{"formula": "C3H5AuIN", "sg": "P2_1/m", "xc": "HSE06+D3", "volume of the conventional unit cell (Z = 2) [Å³]": 339.9, "volume per atom [Å³]": 15.45}
{"formula": "CeIr", "sg": "P6_3/mmc", "xc": "HSE06", "volume of the conventional unit cell [Å³]": 89.95, "number of atoms in the cell": 4}
{"formula": "barium hexafluorostannate (BaSnF6)", "sg": "R-3", "xc": "PET-OMAD-S (machine-learned potential)", "volume of the conventional unit cell (hexagonal axes, Z = 3) [Å³]": 351.3}
{"formula": "BaSn5", "sg": "P6/mmm", "xc": "r²SCAN", "volume of the conventional unit cell [Å³]": 191.5, "number of formula units Z": 1}
{"formula": "WC-type tantalum carbide", "xc": "PET-MAD-S 1.6 (machine-learned potential)", "volume of the conventional unit cell [Å³]": 23.11, "number of atoms in the cell": 2}
{"formula": "LiNa3Nb4O12", "sg": "C2", "xc": "MACE-MPA-0+D3(BJ) (machine-learned potential)", "volume of the conventional unit cell [Å³]": 546.3, "number of atoms in the cell": 40}
{"formula": "Cd4HgSe2Te3", "sg": "Imm2", "xc": "r²SCAN", "volume of the conventional unit cell [Å³]": 652.2, "number of formula units Z": 2}
{"formula": "InCuO", "sg": "Cmme", "xc": "r²SCAN", "volume of the conventional unit cell (12 atoms) [Å³]": 213.8, "volume per atom [Å³]": 17.82}
{"formula": "beta-SrCN2", "sg": "R-3m", "xc": "r²SCAN", "volume of the conventional unit cell (hexagonal axes) [Å³]": 206.3, "number of formula units Z": 3}
{"formula": "hcp magnesium", "sg": "P6_3/mmc", "xc": "RPBE", "volume of the conventional unit cell [Å³]": 47.16, "number of atoms in the cell": 2}
{"formula": "KLaO6Zr2", "sg": "P4/mmm", "xc": "revTPSS", "volume of the conventional unit cell [Å³]": 142.0, "number of atoms in the cell": 10}
{"formula": "Au3HfNaTe4", "sg": "P-43m", "xc": "PBEsol", "volume of the conventional unit cell [Å³]": 271.1, "number of formula units Z": 1}
{"formula": "Ni5O8", "sg": "R-3m", "xc": "r2SCAN+U+rVV10", "volume of the conventional unit cell (hexagonal axes, 39 atoms) [Å³]": 394.3}
{"formula": "MgPd3P2", "sg": "C2/m", "xc": "r²SCAN", "volume of the conventional unit cell [Å³]": 381.6, "number of formula units Z": 4, "volume per atom [Å³]": 15.90}
{"formula": "Ge2Ti2VZr", "sg": "P-4m2", "xc": "LDA", "volume of the conventional unit cell [Å³]": 95.01, "number of atoms in the cell": 6}
{"formula": "Li5Mn3N4", "sg": "P-42m", "xc": "r²SCAN", "volume of the conventional unit cell (Z = 1) [Å³]": 115.3}
{"formula": "Cl2PoTe", "sg": "C2/m", "xc": "PET-MAD-S 1.6+D3(BJ) (machine-learned potential)", "volume of the conventional unit cell [Å³]": 466.0, "number of atoms in the cell": 16}
{"formula": "Ge2Pt2STe", "sg": "P2_1", "xc": "AM05", "volume of the conventional unit cell (12 atoms) [Å³]": 226.7, "volume per atom [Å³]": 18.89}
{"formula": "Ga2NP", "sg": "P4/mmm", "xc": "LDA", "volume of the conventional unit cell (Z = 1) [Å³]": 52.34}
{"formula": "GeC2N4", "sg": "Pn-3m", "xc": "PBEsol", "volume of the conventional unit cell [Å³]": 324.6, "number of atoms in the cell": 14}
{"formula": "FeMnNi6", "sg": "P4/mmm", "xc": "PBE", "volume of the conventional unit cell [Å³]": 91.31, "number of atoms in the cell": 8}
{"formula": "CuK2NbSe4", "sg": "Fddd", "xc": "PBE", "volume of the conventional unit cell (64 atoms) [Å³]": 1949}
{"formula": "FeZn", "sg": "P4/mmm", "xc": "r²SCAN", "volume of the conventional unit cell [Å³]": 25.04, "number of atoms in the cell": 2}
{"formula": "Ca8AlV3O16", "sg": "P-1", "xc": "r2SCAN+U", "volume of the conventional unit cell [Å³]": 328.7, "number of formula units Z": 1}